DFT results

Q: What does r2SCAN give for Cs2LuGaO4 [No. 9]?
A: The total magnetic moment is 0.00 μB/formula unit.

Task: estimate the r²SCANh result for niobium iron antimonide half-Heusler.
Answer: total magnetic moment 0.00 μB/formula unit

Q: What does HSE06 give for In4GeSe4 [Pa-3]?
A: The total magnetic moment is 0.00 μB/formula unit.

Q: What does PBEsol+U give for DyPd2Pb [Fm-3m] (remark: other calculations of this phase find no net moment)?
A: The total magnetic moment is 4.97 μB/formula unit.

Q: What does r²SCAN+U+rVV10 give for rubidium cobalt trichloride [No. 221]?
A: The total magnetic moment is 0.00 μB/formula unit.

Task: estimate the r²SCAN+U result for Mn3Br5 [No. 11] (remark: the magnetic order is undecided).
Answer: total magnetic moment 0.00 μB/formula unit

Task: estimate the r2SCAN result for Ca2MgNi16 [No. 160].
Answer: total magnetic moment 8.71 μB/formula unit

Q: What does LAK give for Fe2CoMn [R-3m] (remark: another spin order may be lower)?
A: The total magnetic moment is 9.97 μB/formula unit.